Computed values

DFT (r2SCAN) run on rhombohedral Y-Re-Ru compound Y₂Re₃Ru (R3̄m) finished: magnetic moment per formula unit = 0.00 μB
hybrid DFT (HSE06) run on monoclinic bismuth scandium oxide BiScO₄ (C2/c) finished: magnetic moment = 0.00 μB/formula unit
PBE+U run on orthorhombic barium lanthanum manganese oxide Ba₃LaMn₂O₈ (Amm2) finished: total spin moment = 7.0 μB/formula unit
DFT (r2SCAN) run on monoclinic Fe-Cu-Zn compound FeCu₆Zn₃ (P2₁/m) finished: total spin moment per formula unit = 0.00 μB